| Compound | Space group | System | Functional | Remark | Result |
|---|---|---|---|---|---|
| LaCu3 | P63/mmc | - | HSE06 hybrid DFT | - | density of states within about 0.4 eV of the Fermi energy 0.443 states/eV per atom; maximum zone-centre vibrational frequency of the computational cell 197.1 cm⁻¹ |
| Ta4LaO12 | Im-3m, #229 | La_i^0 defect, supercell size: 34 atoms | HISS | - | density of states within about 0.4 eV of the Fermi energy 0.122 states/eV per atom |
| SrCaGe2 | Amm2 | - | HSE06 hybrid DFT | - | density of states within about 0.4 eV of the Fermi energy 0.303 states/eV per atom; maximum zone-centre vibrational frequency of the computational cell 209.1 cm⁻¹; ΔE_mix vs. Cmcm SrGe and Cmcm CaGe 11.34 meV per atom |
| AlWTi2 | Fm-3m, #225 | - | DFT (PBEsol) | doubtful: the average over energy may be far from the value at the Fermi level itself, and can even change the other way | density of states within about 0.4 eV of the Fermi energy 0.673 states/eV per atom |
| Zr2AuAg | P4mm | neutral Zr-on-Au antisite, 32-atom cell | DFT (PBEsol) | - | density of states within about 0.4 eV of the Fermi energy 0.680 states/eV per atom |
| NbZr2Hf2N5 | I4mm, #107 | - | HSE06 hybrid DFT | - | density of states within about 0.4 eV of the Fermi energy 0.245 states/eV per atom |
| Ni7Co2Mn3 | Pmmm, #47 | - | LAK | - | density of states within about 0.4 eV of the Fermi energy 0.499 states/eV per atom; spin polarization P close to the Fermi level -46.36 %; maximum site-projected spin moment 3.551 Bohr magnetons |
| Zr2TaC3 | P4/nmm, #129 | - | HSE06 hybrid DFT | - | density of states within about 0.4 eV of the Fermi energy 0.185 states/eV per atom |